DFT results

Al₂ZnSe₂S₂ (P-4m2)
functional: r2SCAN+rVV10
unit-cell volume: 160.2 Å³
number of atoms in the cell: 7

TiGeO₄ (F-43m)
functional: DFT (LDA)
volume of the unit cell (Z = 4): 529.8 Å³

BeCd3Te2Se2 (Cmm2)
functional: PET-MAD-S 1.6 (machine-learned potential)
volume of the conventional unit cell (16 atoms): 454.4 Å³

FeSi-type RuSi (P213)
functional: DFT-PBE
volume of the conventional unit cell (8 atoms): 106.1 Å³

Sc₇Cu₂Te₂ (scandium copper telluride) (Imm2)
functional: r2SCAN+rVV10
cell volume V: 480.9 Å³
number of formula units Z: 2
volume per atom: 21.86 Å³

rock salt zirconium mononitride (Fm-3m)
functional: PW91
unit cell volume: 96.99 Å³
number of atoms in the cell: 8
volume per atom: 12.12 Å³

Hf3As4 (I-43d)
functional: MS1
unit cell volume: 521.5 Å³
number of formula units Z: 4

Magnéli phase Ti₈O₁₅
functional: DFT-r2SCAN
unit cell volume: 483.9 Å³
number of atoms in the cell: 46
volume per atom: 10.52 Å³

TaMo₂N₃ (tantalum molybdenum nitride) (P-6m2)
functional: PET-MAD-S 1.6 (machine-learned potential)
unit cell volume (12 atoms): 123.2 Å³

Sc2Ag3 (I4/mmm)
functional: DFT-r2SCAN
volume of the conventional unit cell: 191.5 Å³
number of formula units Z: 2

intermetallic Cr₃Fe (R-3m)
functional: DFT-r2SCAN
unit cell volume (hexagonal axes): 136.4 Å³
number of formula units Z: 3

Sr₁₀N₄SeS₃ (P1)
functional: PET-OMAD-S (machine-learned potential)
unit cell volume: 445.8 Å³
number of formula units Z: 1

TiGa₃N₄ (titanium gallium nitride) (Pm-3m)
functional: LAK
volume of the unit cell (Z = 1): 78.98 Å³
volume per atom: 9.873 Å³

Ru4Pt3 (I4/mmm)
functional: PET-MAD-S 1.6 (machine-learned potential)
unit cell volume: 199.5 Å³
number of formula units Z: 2
volume per atom: 14.25 Å³

Hf₃Ge₃N₈ (R-3m)
functional: r2SCAN+D3(BJ)
unit cell volume (hexagonal axes): 485.8 Å³
number of atoms in the cell: 42
volume per atom: 11.57 Å³

Ni₂GeSi (P2₁)
functional: DFT-PBE
cell volume: 99.54 Å³
number of atoms in the cell: 8

SrRh₂B₂ (strontium rhodium boride) (Fddd)
functional: PET-OMAD-S (machine-learned potential)
unit cell volume (40 atoms): 590.6 Å³
volume per atom: 14.77 Å³

GST-225 (Ge₂Sb₂Te₅) (Cm)
functional: PET-OMat-S (machine-learned potential)
cell volume (Z = 2): 581.0 Å³

MgCd4S5 (R3m)
functional: DFT-PBE
unit cell volume (hexagonal axes): 766.1 Å³
number of formula units Z: 3

Ba3Al3CdAu4 (Cm)
functional: DFT-r2SCAN
volume of the unit cell: 569.4 Å³
number of formula units Z: 2

dicobalt germanide (Co₂Ge) (Pnma)
functional: DFT-PBEsol
unit cell volume (Z = 4): 134.0 Å³

intermetallic Ta₇Ir (Pm-3)
functional: DFT (LDA)
cell volume V (8 atoms): 135.3 Å³
volume per atom: 16.91 Å³

NbZrN2 (C2/m)
functional: DFT-r2SCAN
conventional cell volume (24 atoms): 273.2 Å³

ZnCdRh₄O₈ (zinc cadmium rhodium oxide) (F-43m)
functional: SevenNet-l3i5 (machine-learned potential)
volume of the conventional unit cell: 683.1 Å³
number of formula units Z: 4